DFT results

Ga1 Mn1 Rh1 [P63/mmc] by r2SCAN+SOC → spin contribution to the magnetization 1.06 T